Calculated properties

## Ca3Ag4Ga4 [Immm]
r²SCAN results
remark: metallic, and in good metals electrons carry most of the heat
Pugh ratio (K/G): 2.30
longitudinal speed of sound: 3.87 km s⁻¹
S-wave velocity VS: 2.03 km s⁻¹
mean sound velocity vm: 2.27 km s⁻¹
Debye characteristic temperature: 244 K
minimum phonon thermal conductivity: 0.57 W/(m K)

## Sr3ZnNb2O9 [P-3m1]
r²SCAN results
cell volume per atom: 12.9 A^3/atom

## (110) YPdAuIn surface [F-43m], slab thickness = 7.2 Å
HSE results
density of states N(E) averaged over approximately EF ± 0.2 eV: 0.370 states/eV per atom

## WCr [Imma]
r²SCAN results
elastic modulus c11: 449 GPa
elastic modulus c12: 118 GPa
elastic modulus c13: 106 GPa
elastic modulus c22: 392 GPa
elastic modulus c23: 187 GPa
elastic modulus c33: 399 GPa

## Cs2SnOS2 [C2/m]
r2SCAN+rVV10 shifted to the HSE06 gap results
threshold energy for direct absorption of 1 per micrometer: 3.72 eV
calculated optical absorption onset relative to Eg: 0.22 eV
threshold energy for direct absorption of 10 per micrometer: 4.38 eV
direct optical absorption coefficient α at λ = 589 nm: 0.00 per μm
theoretical maximum power conversion efficiency of a 0.5 μm thick solar cell from direct absorption: 0.5 %

## C18H30O2 [P-1]
r2SCAN+rVV10 results
G: 6.1 GPa
Young's modulus E: 15.6 GPa
Poisson ratio (ν): 0.28
ρ: 1.19 g/cm³
bulk modulus: 11.6 GPa
universal elastic anisotropy (AU): 2.1

## Sc2Pd2Zn [Immm]
r²SCAN results
ħω_p: 4.29 eV
√⟨v_F²⟩: 4.51 ×10⁵ m/s
electrical resistivity times electron MFP: 13.0 ×10⁻¹⁶ Ω m²
minimum plasma frequency: 2.75 eV
largest principal value of ωp: 5.79 eV
resistivity × MFP along the best axis: 8.10 ×10⁻¹⁶ Ω m²

## KGe2Cl5 [I4/mcm]
r2SCAN+rVV10 results
electron effective mass: 0.47 mₑ

## CoMn5(PO4)6 [P1]
r2SCAN+U results
elastic modulus c24: 2.8 GPa
elastic modulus c25: 4.6 GPa
elastic modulus c26: 2.0 GPa
elastic modulus c34: 0.9 GPa
elastic modulus c35: 12.6 GPa
elastic modulus c36: 4.6 GPa

## BaCa3Au2 [C2/m]
r²SCAN results
ħω_p: 2.48 eV
√⟨v_F²⟩: 3.35 ×10⁵ m/s
electrical resistivity times electron MFP: 29.8 ×10⁻¹⁶ Ω m²
minimum plasma frequency: 2.31 eV
largest principal value of ωp: 2.66 eV
resistivity × MFP along the best axis: 26.3 ×10⁻¹⁶ Ω m²

## Na4AgBr5 [Immm]
r2SCAN+rVV10 results
Pugh ratio (K/G): 2.04
longitudinal speed of sound: 3.42 km s⁻¹
S-wave velocity VS: 1.86 km s⁻¹
mean sound velocity vm: 2.08 km s⁻¹
Debye characteristic temperature: 211 K
minimum phonon thermal conductivity: 0.46 W/(m K)

## CdZnSi2As4 [I-4], p-type transport
r2SCAN + spin-orbit coupling results
Seebeck coefficient α for a doping density of 1e+18/cm³ at 300 K: 432 μV K⁻¹
Seebeck coefficient α for a doping density of 1e+19/cm³ at 300 K: 254 μV K⁻¹
Seebeck coefficient α for a doping density of 1e+20/cm³ at 300 K: 125 μV K⁻¹
Seebeck coefficient α for a doping density of 1e+21/cm³ at 300 K: 50 μV K⁻¹

## Ba2YGaTe5 [Cmc21], Ga vacancy, in the growth that favours it most
r2SCAN+rVV10 with HSE06 band edges results
remark: further charges may be stable
E_form (EF at midgap): 1.06 eV

## AgAl3As2Se2 [P-4m2], Se_Al, 1d position, fractional coordinates 0, 0, 0.5
r2SCAN with HSE06 band edges results
no. of unpaired electrons for defect charge +1: 0.00
no. of unpaired electrons for defect charge 0: 1
no. of unpaired electrons for defect charge -1: 0.00

## Eu2Zn(BO3)2 [C2/m]
r²SCAN results
electric field gradient Vzz at Eu: 8.35 ×10²¹ V/m²
Eu-site field-gradient asymmetry parameter: 0.33
absolute value of eQV_zz/h at the europium nucleus: 182 MHz
highest Eu NQR frequency: 53.5 MHz
electric field gradient Vzz at Zn: 6.54 ×10²¹ V/m²
Zn-site field-gradient asymmetry parameter: 0.28

## HfNiPd2 [P4/mmm]
r²SCAN results
elastic modulus c11: 289 GPa
elastic modulus c12: 152 GPa
elastic modulus c13: 146 GPa
elastic modulus c33: 299 GPa
elastic modulus c44: 98.8 GPa
elastic modulus c66: 123 GPa

## Li7USe6 [R3]
r²SCAN results
electron effective mass for density of states calculations: 14 mₑ
CB effective density of states at 300 K: 1.3e+21 cm^-3
energy difference from the first conduction band to the next with the same spin: 0.02 eV
mh* (DOS): 21 mₑ
hole effective density of states (Nv) at 300 K: 2.5e+21 cm^-3
valence-band separation Ev1 − Ev2 within the VBM spin channel: 0.17 eV

## Ca2InGaN2 [P4mm], under an applied pressure of 3 GPa
GGA-PBEsol results
lowest optical phonon frequency at Γ (imaginary shown as negative): 111.5 1/cm

## VPd6Ag [Fm-3m], double counting: fixed, bands: pbesol, kelvin: 600
PBEsol+DMFT at 600 K with a fixed double counting, paramagnetic results
energy gap from paramagnetic DMFT: 0.0 eV
DMFT quasiparticle mass enhancement m*/mb: 1.69
Sommerfeld constant per formula unit calculated within DMFT: 26.7 mJ/(mol K²)
maximum persistent local magnetic moment along one axis in the paramagnetic state (DMFT): 1.60 μB
largest equal-time local moment along one axis in DMFT: 2.42 μB

## Cu12AuGa3 [P4/mmm]
r²SCAN results
ħω_p (intraband, unscreened): 7.53 eV
minimum unscreened ħω_p over polarizations: 7.00 eV
lowest plasmon energy ħω_pl: 12.39 eV
plasmonic figure of merit −ε′/ε″ at 633 nm: 1.9
αs (opaque sample): 20 %
light transmittance τv of a 10 nm layer: 37 %

## CaAu2Zn10 [Fmmm]
r²SCAN results
Im ε_inter at ħω = 3 eV: 11
Im ε_inter at ħω = 5 eV: 4.1

## Ti2NbFe3 [P4/mmm]
r²SCAN results
worst-axis resistivity scaling figure of merit ρ0 × λ: 9.49 ×10⁻¹⁶ Ω m²
spin polarization of the current: 31 %

## Ge3F8 [P2_1/c]
r2SCAN+rVV10 results
elastic modulus c46: 4.4 GPa

## Mn4Nb2O9 [P-3c1]
r2SCAN0 results
spin magnetic moment μS on the manganese atom: 4.26 μB
observed: ordered moment 5 μB (ordered corundum, for Mn)

## CsIrNbO6 [Imma]
HSE results
calculated VBM–CBM gap: 1.37 eV

## chalcopyrite CuAlSe2, Cu_i
r2SCAN with HSE06 band edges results
ZPL for capture of a valence-band hole (initial charge state 0): 1.96 eV
reorganization energy for hole capture by the q = 0 defect: 0.59 eV
emission peak energy for radiative hole capture in charge state 0: 1.37 eV
emission linewidth at 300 K for hole capture by the 0 charge state: 0.42 eV

## amorphous As41Te27Ge24Se8
r2SCAN+rVV10 results
remark: a learned potential made the glass
average Born dynamical charge of arsenic: 0.01 e
average Born dynamical charge of germanium: 1.87 e
average Born dynamical charge of selenium: -1.84 e
average Born dynamical charge of tellurium: -1.13 e

## Zr2Si2TeS [P4mm]
r²SCAN results
occupation n_4d per Zr atom: 3.1
mean energy of the filled zirconium 4d states measured from the Fermi level: -3.02 eV
occupation n_3p per Si atom: 2.8
occupation n_5s per Te atom: 1.7
mean energy of the filled tellurium 5s states measured from the Fermi level: -11.64 eV
occupation n_5p per Te atom: 4.3

## Sc4Te5S [C2/m]
r2SCAN+rVV10 results
elastic modulus c44: 25.5 GPa
elastic modulus c55: 21.8 GPa
elastic modulus c66: 27.6 GPa
elastic modulus c15: 1.5 GPa
elastic modulus c25: -0.5 GPa
elastic modulus c35: -1.7 GPa

## cubic Ca2Si, at T = 600 K
r²SCAN results
phonon thermal conductivity (κph): 4.3 W/(m K)
isotopically pure lattice thermal conductivity: 4.4 W/(m K)
lattice thermal conductivity at a grain size of 100 nm: 3.4 W/(m K)
thermal diffusivity α (lattice only): 3.3 mm²/s
CV per unit volume: 1.33 MJ/(m³ K)
heat-capacity-weighted anharmonic linewidth-to-frequency ratio in percent: 4.6

## Ca9Mg2Si2Te7 [I4/mmm]
HSE results
calculated min. direct gap: 0.46 eV
ρ: 3.78 g/cm³
energy relative to the most stable decomposition products: 31 meV atom⁻¹

## monoclinic ZnSiO3 pyroxene, N_O, 8f (0.14, 0.47, 0.47), growth conditions giving the lowest defect formation energy
r2SCAN with HSE06 band edges results
E_form (EF at midgap): 2.24 eV